{"compound": "Au", "space_group": "Fm-3m", "method": "PW91", "volume of the unit cell [Å³]": 73.27, "number of atoms in the cell": 4}
{"compound": "TmMg", "space_group": "Pm-3m", "method": "DFT (PBE)", "volume of the unit cell (Z = 1) [Å³]": 57.69, "volume per atom [Å³]": 28.85}
{"compound": "chalcopyrite BeGeAs2", "method": "DFT (PBE)", "unit cell volume (16 atoms) [Å³]": 325.2}
{"compound": "orthorhombic Pd5Ba", "space_group": "Pnma", "method": "DFT (r2SCAN)", "unit cell volume [Å³]": 493.9, "number of atoms in the cell": 24}
{"compound": "tetragonal Au3Ag5", "space_group": "P4/mmm", "method": "DFT (PBEsol)", "unit cell volume (8 atoms) [Å³]": 134.0}
{"compound": "trigonal Sn3MgAs2Br2", "space_group": "P-3m1", "method": "r²SCAN+rVV10", "cell volume [Å³]": 2086, "number of atoms in the cell": 80}
{"compound": "TlSe-type In0.5Ga0.5Se", "method": "DFT (LDA)", "unit cell volume [Å³]": 385.6, "number of atoms in the cell": 16, "volume per atom [Å³]": 24.10}
{"compound": "hexagonal ReTi2C3", "space_group": "P63/mmc", "method": "DFT (r2SCAN)", "cell volume V [Å³]": 119.9, "number of formula units Z": 2}
{"compound": "cubic Ga4As3P", "space_group": "P-43m", "method": "hybrid DFT (HSE06)", "unit cell volume [Å³]": 177.8, "number of formula units Z": 1}
{"compound": "MoReTe4", "space_group": "P21/m", "method": "rev-vdW-DF2", "volume of the unit cell (Z = 2) [Å³]": 306.7, "volume per atom [Å³]": 25.56}
{"compound": "CsBaVO4", "space_group": "Pnma", "method": "DFT (r2SCAN)", "volume of the conventional unit cell [Å³]": 514.9, "number of atoms in the cell": 28, "volume per atom [Å³]": 18.39}
{"compound": "Z phase (CrTaN)", "method": "r²SCAN+rVV10", "volume of the conventional unit cell [Å³]": 65.97, "number of atoms in the cell": 6}
{"compound": "InGa3Se6", "space_group": "P31", "method": "r²SCAN+rVV10", "unit-cell volume [Å³]": 773.7, "number of atoms in the cell": 30}
{"compound": "BaGa2H6", "space_group": "R3m", "method": "HSE06+D3(BJ)", "volume of the conventional unit cell (hexagonal axes, 27 atoms) [Å³]": 409.1}
{"compound": "tetragonal PdPt4Ru", "space_group": "P4/mmm", "method": "DFT (PBEsol)", "cell volume [Å³]": 87.79, "number of formula units Z": 1, "volume per atom [Å³]": 14.63}
{"compound": "tetragonal Zn4Rh5Nb", "space_group": "P4/mmm", "method": "DFT (r2SCAN)", "cell volume [Å³]": 139.1, "number of atoms in the cell": 10, "volume per atom [Å³]": 13.91}
{"compound": "monoclinic Sn7Ge5Si2", "space_group": "Cm", "method": "PET-MAD-S 1.6 (machine-learned potential)", "cell volume [Å³]": 793.4, "number of formula units Z": 2}
{"compound": "monoclinic Hf2H4Se3S", "space_group": "Cm", "method": "r²SCAN+D3(BJ)", "volume of the conventional unit cell [Å³]": 412.7, "number of formula units Z": 2}
{"compound": "monoclinic strontium metaborate", "space_group": "P21/c", "method": "DFT (r2SCAN)", "cell volume (Z = 4) [Å³]": 282.0, "volume per atom [Å³]": 10.07}
{"compound": "Mg3WN4", "space_group": "P-43m", "method": "DFT (r2SCAN)", "unit cell volume [Å³]": 156.4, "number of formula units Z": 1}
{"compound": "tetragonal TiMgLuH7", "space_group": "P4mm", "method": "r²SCAN+rVV10", "conventional cell volume (Z = 1) [Å³]": 80.50, "volume per atom [Å³]": 8.050}
{"compound": "orthorhombic In4AsSb3", "space_group": "Amm2", "method": "DFT (r2SCAN)", "unit cell volume [Å³]": 536.5, "number of formula units Z": 2}
{"compound": "La2O2ClBr", "space_group": "P4mm", "method": "MACE-MPA-0 (machine-learned potential)", "unit cell volume [Å³]": 124.5, "number of atoms in the cell": 6, "volume per atom [Å³]": 20.74}
{"compound": "cubic Pb3Ba4", "space_group": "I-43d", "method": "r²SCAN+rVV10", "unit cell volume [Å³]": 1181, "number of atoms in the cell": 28}